DFT results

LAK run on ScTiAl4 (space group F-43m) finished: unit cell volume (24 atoms) = 409.0 Å³
MACE-MPA-0 (machine-learned potential) run on Zr2RuGe2 (space group P4/mbm) (remark: doubtful: it relaxed to a cell whose proportions differ from the given one's by over 8%) finished: unit cell volume = 175.0 Å³, number of atoms in the cell = 10, volume per atom = 17.50 Å³
GGA-PBEsol run on 6H-SiC (space group P63mc) finished: cell volume = 124.0 Å³, number of atoms in the cell = 12
MACE-MPA-0 (machine-learned potential) run on BaPSe3 (space group P21/c) finished: unit-cell volume (Z = 4) = 611.4 Å³
GGA-PBE run on NbWCrSi6 (space group I4mm) finished: unit cell volume = 242.7 Å³, number of atoms in the cell = 18
r²SCAN run on IrSi2 (space group Fm-3m) finished: unit cell volume = 183.0 Å³, number of atoms in the cell = 12
PET-MAD-S 1.6 (machine-learned potential) run on IrCuAl2 (space group P4/mmm) finished: conventional cell volume = 52.94 Å³, number of atoms in the cell = 4, volume per atom = 13.24 Å³
DFT-LDA run on ordered RuGe0.25Si0.75 (space group R3) finished: conventional cell volume (hexagonal axes, 24 atoms) = 312.8 Å³
GGA-PBEsol run on Zr4AlC2P (space group P-6m2) finished: unit cell volume (Z = 1) = 129.6 Å³, volume per atom = 16.20 Å³
PET-OMAD-S (machine-learned potential) run on Ga3AlAs4 (space group Pm) finished: cell volume = 364.4 Å³, number of formula units Z = 2
PET-OMat-S (machine-learned potential) run on CuNiSn8 (space group C222) finished: cell volume = 482.9 Å³, number of atoms in the cell = 20
r²SCAN run on MgZrFe4 (space group F-43m) finished: cell volume V (Z = 4) = 345.6 Å³, volume per atom = 14.40 Å³
r²SCAN run on Mg3InN (space group Pm-3m) finished: unit cell volume = 82.85 Å³, number of formula units Z = 1
LAK run on Pb3SnSe4 (space group C2/m) finished: cell volume V = 493.9 Å³, number of atoms in the cell = 16
rSCAN run on Lu2O2Se (space group P-3m1) finished: cell volume V = 81.02 Å³, number of atoms in the cell = 5
MACE-MPA-0+D3(BJ) (machine-learned potential) run on Sc3In2GaN6 (space group C2/m) finished: unit-cell volume = 275.1 Å³, number of atoms in the cell = 24, volume per atom = 11.46 Å³
r²SCAN run on Gd2NF2 (space group P-3m1) finished: unit cell volume = 73.40 Å³, number of atoms in the cell = 5
r2SCAN+rVV10 run on ZrSSe (space group P3m1) finished: unit-cell volume = 72.78 Å³, number of formula units Z = 1
bond-order (force field) run on ZnTe finished: unit cell volume = 219.1 Å³, number of atoms in the cell = 8
r²SCAN run on Rh2CoAl (space group Fm-3m) finished: unit-cell volume (Z = 4) = 207.9 Å³
r²SCAN run on marcasite-type FeP2 (space group Pnnm) finished: volume of the unit cell = 75.44 Å³, number of atoms in the cell = 6
r²SCAN run on Y5Ir4Si10 (space group P4/mbm) finished: volume of the conventional unit cell (38 atoms) = 677.9 Å³
PET-OMat-S (machine-learned potential) run on Ti2TaAl (space group P4/mmm) finished: volume of the unit cell = 68.33 Å³, number of atoms in the cell = 4
rev-vdW-DF2 run on W3MoS6Se2 (space group Imm2) finished: unit cell volume (24 atoms) = 453.0 Å³